Simulation summary

Task: estimate the r²SCAN+rVV10 shifted to the HSE06 gap result for Rb2KTlI4 [P2/m].
Answer: direct optical absorption onset E_onset at 1 μm⁻¹ 4.31 eV, calculated energy difference ΔE (absorption onset minus band gap) 0.07 eV, direct optical absorption onset E_onset at 10 μm⁻¹ 4.76 eV, 589 nm absorption coefficient due to k-conserving transitions 0.00 per μm and maximum theoretical PV efficiency for a 0.5-micrometer-thick absorber (direct absorption only) 0.0 %